First-principles data

According to r2SCAN+rVV10, BiSbTe3 in No. 160 (temperature: 300) has a lattice thermal conductivity κL in the c direction at 300 K from the phonon BTE with the r2SCAN functional of 0.66 W/mK. As measured, BiSbTe3 (R-3m) has a thermal conductivity of 1 W/(m K) (lattice part, p-type).
According to DFT-r2SCAN, NaAgPtF6 in No. 163 has a hole eff. mass (ab plane) of 4.2 m_e and a m*h,∥c of 2.6 m_e.
According to DFT-r2SCAN, Y4CuIn3 in No. 123 has a formation energy of -0.5 eV/atom.
At the DFT-r2SCAN level, Sr2PdAg3Zn4 in No. 115 shows a DOS at the Fermi level of 0.44 per eV per atom.
At the DFT-HSE06 level, Mg2PtO4 in No. 65 shows a calculated band gap Eg of 3.7 eV.
At the DFT-r2SCAN level, ordered inverse spinel MgIn2O4 in No. 91 shows an average on-site IFC (Mg) of 165 N/m, an average on-site IFC (In) of 284 N/m and an average on-site IFC (O) of 196 N/m.
According to r2SCAN+U, SrEu2NpO6 in C2/m has an absolute value of the spin moment μS at the Eu site (SOC included) of 6.30 Bohr magnetons and an absolute value of the spin moment μS at the Np site (SOC included) of 1.72 Bohr magnetons.
At the AM05 level, ordered In0.5Ga1.5PBi in No. 6 shows a DOS within ~0.2 eV of EF of 0.121 states/eV per atom.
At the DFT-r2SCAN level, AlRuO3 in No. 15 shows a magnetic moment per atom of 0.0 μB/atom.
According to r2SCAN+rVV10, Pt (100) [Fm-3m] deposited on NaHoS2 (10-14) [R-3m] (remark: this method failed a lab check: work of separation) has an ideal work of separation of 1.87 J m-2.
According to DFT-HSE06, C4H18Cl4MnN8O4 in No. 14 has a calculated band gap Eg of 4.7 eV.
At the DFT-r2SCAN level, MgZr6Zn5 in No. 71 shows an interband ε2 at 0.5 eV of 60, an interband ε2 at 0.75 eV of 39, an interband ε2 at 1 eV of 29, an interband ε2 at 1.25 eV of 23, an interband ε2 at 1.5 eV of 23 and an interband ε2 at 2 eV of 28.
According to r2SCAN50, Cd8S6SeTe in R3m (-2% uniaxial strain along [0001]) has a V/N of 26 Å³ per atom.
At the DFT-PBEsol level, RbBrF in No. 139 shows a GH of 8.55 GPa, a polycrystalline Young's modulus (Hill) of 22.65 GPa, an elastic stiffness constant C11 of 31.36 GPa, an elastic stiffness constant C12 of 12.60 GPa, an elastic stiffness constant C13 of 12.11 GPa and an elastic stiffness constant C33 of 66.63 GPa.
At the DFT-r2SCAN level, Rb3Y(IO3)6 in No. 2 shows a 2p orbital population per O atom (occupied states) of 5.0 and a barycentre of the filled part of the O 2p band referenced to the valence band edge Ev of -2.24 eV.
According to DFT-HSE06, chalcopyrite LiInTe2 in I-42d has an E (HSE06) of 32 GPa, a shear modulus calculated with the HSE06 hybrid functional of 12 GPa and a bulk modulus of 26.3 GPa.